DFT results

[r²SCAN+rVV10] Ag5Sn2Te7 (C2): energy above the convex hull = 38 meV atom⁻¹, cohesive energy per atom = 2.99 eV/atom, density of states at the Fermi energy = 0.37 per eV per atom, unrenormalised electronic heat capacity coefficient = 12.2 mJ/(mol K²), ρ = 6.11 g/cm3, energy of formation including the spin-orbit interaction = -0.106 eV/atom